r2SCAN+U gives Cs2UOI5 (space group I4mm) a magnitude of the U spin magnetic moment with spin-orbit coupling of 0.77 Bohr magnetons.
r²SCAN gives MgAgAu14 (space group P4/mmm) a calculated band-gap energy (incl. SOC) of 0.00 eV.